DFT results

When Sr₂MgAs₂ in Cmc2₁ is calculated with r²SCAN+rVV10 and r²SCAN, the elastic constant (C44) is 25.9 GPa, the elastic constant (C55) is 36.9 GPa and the elastic constant (C66) is 34.8 GPa.
We ran r²SCAN+rVV10 on SrAgScTe₃ in P2₁/m and found that its energy above hull is 0.0 meV/atom, its cohesive energy is 4.12 eV/atom, its density is 5.89 g/cm³ and its formation energy with spin-orbit coupling is -1.305 eV/atom.